Simulation summary

- La₃Ni₇B₂ (R3̄m, rhombohedral): DFT-r2SCAN Ni–B nearest-neighbor distance 2.03 angstrom, first-neighbor distance r(Ni–Ni) 2.55 angstrom, La–Ni nearest-neighbor distance 2.96 angstrom
- LaIr3 (R-3m): rev-vdW-DF2 average volume per atom 18.5 Å³ per atom